DFT results

r2SCAN+U+rVV10 run on rhombohedral K3Tl3VBr8 (R-3m) finished: atomic volume = 36.4 Å^3/atom